Simulation summary

Rb₃SiF₇ (P4/mbm, #127), electron transport by HSE06+SOC => Seebeck coefficient S at T = 600 K and doping concentration 1e+18 cm⁻³ -495 μV K⁻¹, Seebeck coefficient S at T = 600 K and doping concentration 1e+19 cm⁻³ -300 μV K⁻¹, Seebeck coefficient S at T = 600 K and doping concentration 1e+20 cm⁻³ -124 μV K⁻¹
Ba2Cu2ThS5 (C2/m), electrons by r2SCAN+SOC (remark: The undoped crystal's own electrons and holes change the coefficient by 10 μV/K or more up to 10¹⁸ per cm³ at 900 K, and the second set's often at heavier doping and lower temperature too. Those values hang on the gap, and on giving electrons and holes the same relaxation time. r2SCAN usually makes a gap too narrow) => Seebeck coefficient S at T = 600 K and doping concentration 1e+18 cm⁻³ -533 μV K⁻¹, Seebeck coefficient S at T = 600 K and doping concentration 1e+19 cm⁻³ -336 μV K⁻¹, Seebeck coefficient S at T = 600 K and doping concentration 1e+20 cm⁻³ -156 μV K⁻¹